Formula  Space group  Method  Result
Ga$_{5}$V$_{4}$O$_{16}$(PO$_{4}$)·H$_{2}$O  #1  HSEsol  magnetization M 0.0 μB per atom
MoMn$_{3}$Pd$_{12}$  #123  r2SCAN  ρ 10.71 g/cm³; average nearest-neighbor distance 2.736 angstrom; a-axis length 3.902 angstrom; cell parameter along the c axis 15.66 angstrom; ⟨d⟩ from the Mo site to its 12 NNs 2.738 angstrom